DFT results

r²SCAN with HSE06 band edges run on rhombohedral double perovskite Ba2BiSbO6, F substitutional on O (FO) finished: zero phonon line (hole capture at charge -1) = 2.01 eV, relaxation energy (hole capture at charge -1) = 1.11 eV, mean phonon energy (hole capture at charge -1) = 47 meV, lower bound on the Huang Rhys factor (hole capture at charge -1) = 23.7
r²SCAN with HSE06 band edges run on ZnPt3O6 in #65, N substitutional on O (NO), Wyckoff position 8p at (0.21, 0.37, 0) (remark: further charges may be stable) finished: zero phonon line (electron capture at charge 0) = 1.01 eV, relaxation energy (electron capture at charge 0) = 0.60 eV, mean phonon energy (electron capture at charge 0) = 41 meV, lower bound on the Huang Rhys factor (electron capture at charge 0) = 14.6, classical barrier to nonradiative capture (electron capture at charge 0) = 0.07 eV
r²SCAN+rVV10 with HSE06 band edges run on CdZnTe2 in #122, Te-on-Zn antisite defect (TeZn) finished: zero phonon line (hole capture at charge -1) = 1.34 eV, relaxation energy (hole capture at charge -1) = 0.66 eV, mean phonon energy (hole capture at charge -1) = 8 meV, lower bound on the Huang Rhys factor (hole capture at charge -1) = 78.2, classical barrier to nonradiative capture (hole capture at charge -1) = 0.17 eV, emission peak if radiative (hole capture at charge -1) = 0.67 eV
r²SCAN with HSE06 band edges run on magnesite (MgCO3) in #167, Mg-site vacancy (VMg) (remark: further charges may be stable) finished: zero phonon line (electron capture at charge -1) = 4.41 eV, relaxation energy (electron capture at charge -1) = 1.35 eV, mean phonon energy (electron capture at charge -1) = 113 meV, lower bound on the Huang Rhys factor (electron capture at charge -1) = 12.0, classical barrier to nonradiative capture (electron capture at charge -1) = 1.72 eV, emission peak if radiative (electron capture at charge -1) = 3.06 eV
r²SCAN with HSE06 band edges run on Bi2WO6 in Pca21, W on Bi's site, site 4a at 0.02 0.58 0.49 (remark: further charges may be stable) finished: zero phonon line (hole capture at charge +2) = 2.68 eV, relaxation energy (hole capture at charge +2) = 0.85 eV, mean phonon energy (hole capture at charge +2) = 66 meV, classical barrier to nonradiative capture (hole capture at charge +2) = 0.99 eV, emission peak if radiative (hole capture at charge +2) = 1.83 eV, emission width at 300 K (hole capture at charge +2) = 0.60 eV
r²SCAN with HSE06 band edges run on RbTiO(PO4) in Pna21, F on O's site, site 4a at 0.22 0.55 0.68 finished: zero phonon line (hole capture at charge 0) = 3.96 eV, relaxation energy (hole capture at charge 0) = 0.59 eV, mean phonon energy (hole capture at charge 0) = 92 meV, lower bound on the Huang Rhys factor (hole capture at charge 0) = 6.5, classical barrier to nonradiative capture (hole capture at charge 0) = 4.76 eV, emission peak if radiative (hole capture at charge 0) = 3.36 eV
r²SCAN with HSE06 band edges run on SrAgSF in P4/nmm, S vacancy (remark: further charges may be stable; The perfect crystal gains by a distortion that a defect or a carrier set off in another calculation, so it is probably unstable at 0 K, and these numbers are for the undistorted form) finished: zero phonon line (electron capture at charge +1) = 1.39 eV, relaxation energy (electron capture at charge +1) = 0.58 eV, mean phonon energy (electron capture at charge +1) = 21 meV, lower bound on the Huang Rhys factor (electron capture at charge +1) = 27.1, classical barrier to nonradiative capture (electron capture at charge +1) = 0.29 eV, emission peak if radiative (electron capture at charge +1) = 0.82 eV
r²SCAN+rVV10 with HSE06 band edges run on SiSeS in P21/c, N on Se's site (remark: further charges may be stable) finished: zero phonon line (electron capture at charge 0) = 2.60 eV, relaxation energy (electron capture at charge 0) = 0.51 eV, mean phonon energy (electron capture at charge 0) = 64 meV, lower bound on the Huang Rhys factor (electron capture at charge 0) = 8.0, classical barrier to nonradiative capture (electron capture at charge 0) = 2.13 eV, emission peak if radiative (electron capture at charge 0) = 2.09 eV
r²SCAN+rVV10 with HSE06 band edges run on C10H12CdN4O4 in #2, S substitutional on O (SO), crystallographic site 2i, (x, y, z) = (0.13, 0.29, 0.89) (remark: further charges may be stable) finished: zero phonon line (electron capture at charge +1) = 3.83 eV, relaxation energy (electron capture at charge +1) = 0.77 eV, mean phonon energy (electron capture at charge +1) = 82 meV, classical barrier to nonradiative capture (electron capture at charge +1) = 3.02 eV, emission peak if radiative (electron capture at charge +1) = 3.06 eV, emission width at 300 K (electron capture at charge +1) = 0.62 eV
r²SCAN+rVV10 with HSE06 band edges run on ZrNBr in #166, N self-interstitial (N_i) (remark: further charges may be stable) finished: zero phonon line (electron capture at charge +1) = 1.29 eV, relaxation energy (electron capture at charge +1) = 0.84 eV, mean phonon energy (electron capture at charge +1) = 42 meV, lower bound on the Huang Rhys factor (electron capture at charge +1) = 20.3, classical barrier to nonradiative capture (electron capture at charge +1) = 0.06 eV
r²SCAN with HSE06 band edges run on RbLaW2O8 in #12, La-on-W antisite defect (LaW), Wyckoff position 4h (0, 0.34, 0.5) finished: zero phonon line (electron capture at charge -2) = 2.58 eV, relaxation energy (electron capture at charge -2) = 0.87 eV, mean phonon energy (electron capture at charge -2) = 58 meV, lower bound on the Huang Rhys factor (electron capture at charge -2) = 15.1, classical barrier to nonradiative capture (electron capture at charge -2) = 0.84 eV, emission peak if radiative (electron capture at charge -2) = 1.71 eV
r²SCAN with HSE06 band edges run on beta-Ga2O3 in C2/m, interstitial Pd (remark: further charges may be stable) finished: zero phonon line (electron capture at charge +2) = 2.10 eV, relaxation energy (electron capture at charge +2) = 1.68 eV, mean phonon energy (electron capture at charge +2) = 39 meV, lower bound on the Huang Rhys factor (electron capture at charge +2) = 43.3, classical barrier to nonradiative capture (electron capture at charge +2) = 0.03 eV
r²SCAN with HSE06 band edges run on rhombohedral perovskite BiAlO3, Pb substitutional on Bi (PbBi) (remark: further charges may be stable) finished: zero phonon line (electron capture at charge 0) = 2.99 eV, relaxation energy (electron capture at charge 0) = 0.87 eV, mean phonon energy (electron capture at charge 0) = 57 meV, lower bound on the Huang Rhys factor (electron capture at charge 0) = 15.3, classical barrier to nonradiative capture (electron capture at charge 0) = 1.30 eV, emission peak if radiative (electron capture at charge 0) = 2.12 eV
r²SCAN with HSE06 band edges run on ZnInGaO4 in #160, Cr substitutional on Ga (CrGa) finished: zero phonon line (hole capture at charge 0) = 1.96 eV, relaxation energy (hole capture at charge 0) = 0.96 eV, mean phonon energy (hole capture at charge 0) = 67 meV, lower bound on the Huang Rhys factor (hole capture at charge 0) = 14.4, classical barrier to nonradiative capture (hole capture at charge 0) = 0.26 eV, emission peak if radiative (hole capture at charge 0) = 1.00 eV
r²SCAN with HSE06 band edges run on Ga2AlN3 in Imm2, N vacancy, site 4d at 0 0.16 0.76 finished: zero phonon line (hole capture at charge 0) = 3.17 eV, relaxation energy (hole capture at charge 0) = 0.69 eV, mean phonon energy (hole capture at charge 0) = 54 meV, lower bound on the Huang Rhys factor (hole capture at charge 0) = 12.7, classical barrier to nonradiative capture (hole capture at charge 0) = 2.25 eV, emission peak if radiative (hole capture at charge 0) = 2.49 eV
r²SCAN with HSE06 band edges run on BaY4Si5O17 in P21/m, K on Ba's site (remark: further charges may be stable) finished: zero phonon line (electron capture at charge 0) = 5.06 eV, relaxation energy (electron capture at charge 0) = 1.43 eV, mean phonon energy (electron capture at charge 0) = 72 meV, lower bound on the Huang Rhys factor (electron capture at charge 0) = 19.7, classical barrier to nonradiative capture (electron capture at charge 0) = 2.32 eV, emission peak if radiative (electron capture at charge 0) = 3.64 eV
DD-RSH-CAM run on 4H-SiC in P63mc, Si on C's site, site 2a at 0 0 0.19 (remark: further charges may be stable) finished: zero phonon line (electron capture at charge +1) = 2.87 eV, relaxation energy (electron capture at charge +1) = 0.37 eV, mean phonon energy (electron capture at charge +1) = 87 meV, lower bound on the Huang Rhys factor (electron capture at charge +1) = 4.2, classical barrier to nonradiative capture (electron capture at charge +1) = 4.29 eV, emission peak if radiative (electron capture at charge +1) = 2.50 eV
r²SCAN with HSE06 band edges run on BeS in #160, Be self-interstitial (Be_i) (remark: further charges may be stable) finished: zero phonon line (hole capture at charge +1) = 3.15 eV, relaxation energy (hole capture at charge +1) = 1.08 eV, emission peak if radiative (hole capture at charge +1) = 2.07 eV, emission width at 300 K (hole capture at charge +1) = 0.63 eV
r²SCAN with HSE06 band edges run on CaTiGeO5 in #15, O-site vacancy (VO), 4e Wyckoff site, (x, y, z) = (0, 0.07, 0.25) (remark: further charges may be stable; By its imaginary polar vibration the perfect crystal would distort at 0 K, and these numbers are for the undistorted form) finished: zero phonon line (hole capture at charge +1) = 3.92 eV, relaxation energy (hole capture at charge +1) = 0.93 eV, mean phonon energy (hole capture at charge +1) = 87 meV, lower bound on the Huang Rhys factor (hole capture at charge +1) = 10.7, classical barrier to nonradiative capture (hole capture at charge +1) = 2.39 eV, emission peak if radiative (hole capture at charge +1) = 2.99 eV
HSE06 run on AlAs, As-site vacancy (VAs) finished: zero phonon line (hole capture at charge 0) = 1.45 eV, relaxation energy (hole capture at charge 0) = 0.42 eV, mean phonon energy (hole capture at charge 0) = 26 meV, lower bound on the Huang Rhys factor (hole capture at charge 0) = 15.9, classical barrier to nonradiative capture (hole capture at charge 0) = 0.64 eV, emission peak if radiative (hole capture at charge 0) = 1.03 eV
HSE06 run on sinoite (Si2ON2), C substitutional on N (CN) finished: zero phonon line (electron capture at charge 0) = 3.89 eV, relaxation energy (electron capture at charge 0) = 1.03 eV, mean phonon energy (electron capture at charge 0) = 99 meV, lower bound on the Huang Rhys factor (electron capture at charge 0) = 10.4, classical barrier to nonradiative capture (electron capture at charge 0) = 1.99 eV, emission peak if radiative (electron capture at charge 0) = 2.86 eV
r²SCAN+rVV10 with HSE06 band edges run on C6H4Ag2N8 in #33, O substitutional on N (ON), 4a position with (x, y, z) = (0.15, 0.28, 0.47) finished: zero phonon line (hole capture at charge -1) = 1.84 eV, relaxation energy (hole capture at charge -1) = 0.53 eV, mean phonon energy (hole capture at charge -1) = 42 meV, emission peak if radiative (hole capture at charge -1) = 1.31 eV, emission width at 300 K (hole capture at charge -1) = 0.43 eV
r²SCAN with HSE06 band edges run on LaRhO3 in Pnma, C on O's site, site 4c at 0.48 0.25 0.6 (remark: further charges may be stable) finished: zero phonon line (hole capture at charge 0) = 1.24 eV, relaxation energy (hole capture at charge 0) = 0.32 eV, mean phonon energy (hole capture at charge 0) = 58 meV, lower bound on the Huang Rhys factor (hole capture at charge 0) = 5.6, classical barrier to nonradiative capture (hole capture at charge 0) = 0.65 eV, emission peak if radiative (hole capture at charge 0) = 0.92 eV
DD-RSH-CAM run on breyite (CaSiO3), O self-interstitial (O_i) finished: zero phonon line (hole capture at charge -1) = 4.54 eV, relaxation energy (hole capture at charge -1) = 4.56 eV
r²SCAN with HSE06 band edges run on cubic Y2O3 in Ia-3, Al on Y's site, site 8a at 0 0 0 (remark: further charges may be stable) finished: zero phonon line (electron capture at charge +1) = 4.58 eV, relaxation energy (electron capture at charge +1) = 1.35 eV, mean phonon energy (electron capture at charge +1) = 57 meV, lower bound on the Huang Rhys factor (electron capture at charge +1) = 23.7, classical barrier to nonradiative capture (electron capture at charge +1) = 1.92 eV, emission peak if radiative (electron capture at charge +1) = 3.22 eV
r²SCAN+rVV10 with HSE06 band edges run on Cd3TeS2 in #43, Cd-site vacancy (VCd), Wyckoff position 16b at (0.02, 0.08, 0.51) finished: zero phonon line (electron capture at charge +2) = 0.97 eV, relaxation energy (electron capture at charge +2) = 1.37 eV
r²SCAN+rVV10 with HSE06 band edges run on CsNiCl3-type CsCdBr3, Li substitutional on Cd (LiCd) (remark: further charges may be stable) finished: zero phonon line (electron capture at charge 0) = 2.91 eV, relaxation energy (electron capture at charge 0) = 1.43 eV, mean phonon energy (electron capture at charge 0) = 18 meV, lower bound on the Huang Rhys factor (electron capture at charge 0) = 81.1, classical barrier to nonradiative capture (electron capture at charge 0) = 0.38 eV, emission peak if radiative (electron capture at charge 0) = 1.48 eV
r²SCAN with HSE06 band edges run on BiSnSbO6 in #149, Si substitutional on Sb (SiSb) (remark: further charges may be stable) finished: zero phonon line (electron capture at charge 0) = 2.85 eV, relaxation energy (electron capture at charge 0) = 1.28 eV, mean phonon energy (electron capture at charge 0) = 58 meV, lower bound on the Huang Rhys factor (electron capture at charge 0) = 22.2, classical barrier to nonradiative capture (electron capture at charge 0) = 0.48 eV, emission peak if radiative (electron capture at charge 0) = 1.57 eV
r²SCAN+rVV10 with HSE06 band edges run on GaAl3Sb4 in #215, Ga-site vacancy (VGa) (remark: further charges may be stable) finished: zero phonon line (hole capture at charge -2) = 0.57 eV, relaxation energy (hole capture at charge -2) = 0.09 eV, mean phonon energy (hole capture at charge -2) = 21 meV, lower bound on the Huang Rhys factor (hole capture at charge -2) = 4.3, classical barrier to nonradiative capture (hole capture at charge -2) = 0.61 eV, emission peak if radiative (hole capture at charge -2) = 0.47 eV
r²SCAN with HSE06 band edges run on Ca5Ge3O11 in #2, N substitutional on O (NO), crystallographic site 2i, (x, y, z) = (0.37, 0.34, 0.42) finished: zero phonon line (electron capture at charge 0) = 3.59 eV, relaxation energy (electron capture at charge 0) = 1.36 eV, mean phonon energy (electron capture at charge 0) = 58 meV, lower bound on the Huang Rhys factor (electron capture at charge 0) = 23.4, classical barrier to nonradiative capture (electron capture at charge 0) = 0.92 eV, emission peak if radiative (electron capture at charge 0) = 2.24 eV
r²SCAN with HSE06 band edges run on Na3AgO2 in #72, O-site vacancy (VO) (remark: further charges may be stable) finished: zero phonon line (electron capture at charge +1) = 1.43 eV, relaxation energy (electron capture at charge +1) = 0.40 eV, mean phonon energy (electron capture at charge +1) = 39 meV, lower bound on the Huang Rhys factor (electron capture at charge +1) = 10.2, classical barrier to nonradiative capture (electron capture at charge +1) = 0.68 eV, emission peak if radiative (electron capture at charge +1) = 1.04 eV
r²SCAN with HSE06 band edges run on AgGaGeS4 in #82, N substitutional on S (NS) finished: zero phonon line (electron capture at charge 0) = 1.99 eV, relaxation energy (electron capture at charge 0) = 0.35 eV, mean phonon energy (electron capture at charge 0) = 44 meV, emission peak if radiative (electron capture at charge 0) = 1.64 eV